Computed values

Within WC, Li2HgSiTe4 in I-42m, no. 121 is found to have a softest optical mode frequency at q = 0 (negative if unstable) of 26.83 1/cm.

Li3GaRh2O6 in C2/m, no. 12 was studied in r2SCAN, where its average Bader volume of Li equals 3.0 Å³, its average Bader volume of Ga equals 7.1 Å³, its average Bader volume of Rh equals 11.6 Å³ and its average Bader volume of O equals 11.9 Å³.

CaIn2O4 in Cmcm was studied in r2SCAN, where its specific heat at constant volume at 298 K equals 0.426 J g⁻¹ K⁻¹.

Hf4MnIn3 in P4/mmm, no. 123 was studied in r2SCAN, where its Mn atomic magnetic moment μ(Mn) equals 3.55 μ_B.

SnIrSe in P2_1/c, no. 14 was studied in r2SCAN, where its average electron effective mass equals 2.10 m_0.

Within r2SCAN+U, CoF2 (cobalt(II) fluoride) in Pnma, no. 62 is found to have a main component V_zz of the EFG tensor at Co of 8.94 ×10²¹ V/m², an electric field gradient asymmetry η at the cobalt nucleus of 0.43, an unsigned quadrupole coupling constant (QCC) of Co of 90.8 MHz and a highest-frequency Co NQR line of 19.1 MHz.

Within PBEsol, Cs2LiAuF6 in I4/mmm, no. 139 (+4.5% shear deformation between [110] and [001]) is found to have a softest optical mode frequency at q = 0 (negative if unstable) of 53.07 1/cm, a one-third of the trace of the high-frequency dielectric tensor of 2.766 and a directionally averaged long-wavelength refractive index of 1.663.

Within r2SCAN, NbCu7 in Fm-3m, no. 225 is found to have an a-axis lattice constant of 7.394 angstrom, a crystallographic density D_x of 8.834 g/cm3 and an average nearest-neighbor distance ⟨d_NN⟩ of 2.614 angstrom.

Within r2SCAN, YAg6Al6 in Immm, no. 71 is found to have a shortest Ag–Al distance of 2.67 angstrom, a d_NN(Al–Al) of 2.68 angstrom and a shortest Y–Ag distance of 3.06 angstrom.

Within r2SCAN with HSE06 band edges, Ce_Ca in ordered Ba0.5Ca0.5O in Pnma, no. 62 (remark: further charges may be stable) is found to have an E_ZPL (hole capture, initial charge +1) of 2.43 eV.

Within r2SCAN+U, RbLi2CeI6 in R3, no. 146 is found to have a Rb 4p electron count per atom (filled states) of 6.0, a normalized first moment of the occupied Rb 4p projected density of states about the VBM of -10.06 eV, a Ce 5d electron count per atom (filled states) of 1.7, a Ce 4f electron count per atom (filled states) of 1.2, a normalized first moment of the occupied Ce 4f projected density of states about the VBM of -0.07 eV and an I 5p electron count per atom (filled states) of 5.5.

CsPbScCl6 in P312, no. 149 was studied in HSE06, where its calculated bandgap energy equals 5.0 eV.